Computed values

KNdGeS4 [P21]
functional: r²SCAN+rVV10
rms displacement of Ge along the a axis at 298 K: 0.096 Å
rms vibrational amplitude of Ge in the b direction at 298 K: 0.105 Å
rms displacement of Ge along c at 298 K: 0.110 Å
rms displacement of S along the a axis at 298 K: 0.114 Å
rms vibrational amplitude of S in the b direction at 298 K: 0.129 Å
rms displacement of S along c at 298 K: 0.117 Å

TiIn3Y3S8 [R-3m]
functional: r²SCAN+rVV10
reflection dip wavelength λ_dip: 590 nm
reflectance R(λ_dip): 23 %